hybrid DFT (HSE06) gives MnPtF$_{6}$ (R$\bar{3}$, rhombohedral) (+3% strain along the [11$\bar{2}$0] axis, no transverse cell relaxation) a mean NN distance of 1.954 Å, a min. Pt–1NN distance of 1.933 Å and a d$_{max}$ from Pt to its first coordination shell of 1.937 Å. hybrid DFT (HSE06) gives SrCu$_{2}$SiSSe$_{3}$ (P1, triclinic) a m$_{e}$* of 0.41 m₀. HSE06 + spin-orbit coupling gives free holes in KCuZrSe$_{3}$ (Cmcm, orthorhombic) a max. power factor/τ (T = 300 K) of 6.4 ×10¹⁰ W/(m K² s), a max. power factor/τ (T = 600 K) of 14 ×10¹⁰ W/(m K² s) and a max. power factor/τ (T = 900 K) of 22 ×10¹⁰ W/(m K² s). DFT (r2SCAN) gives HfZrCoIr (F-43m) a modulus of rigidity (G) of 73.9 GPa, a Young's modulus of 195 GPa, a Poisson's ratio ν of 0.32, a ρ of 12.7 g/cm^3, a hydrostatic bulk modulus of 177 GPa and a universal anisotropy of 0.00. r²SCAN+rVV10 gives delta-Al$_{3}$Ni$_{2}$ an atomic volume of 13 Å3/atom. DFT (r2SCAN) predicts that SnGe4C (I-4m2) (at 3 GPa) (remark: without LO-TO splitting) has a highest Γ-point phonon frequency of 511 cm⁻¹. DFT (r2SCAN) gives interstitial F at the TiC(111)/4H-SiC(0001) interface (3.05·10¹⁴ at./cm²) (remark: a lone dopant may differ; an idealized interface; this method failed its lab check on Si and Ge) an electron barrier change due to interface doping, Φ$_{Bn}$(doped) − Φ$_{Bn}$(clean) of -0.33 eV. hybrid DFT (HSE06) gives Ca$_{3}$Al$_{2}$As$_{4}$ (C2/c, monoclinic) (-2.4% (010) biaxial strain) a minimum optical phonon frequency ω$_{min}$ at the Γ point (imaginary modes negative) of 82.38 cm⁻¹.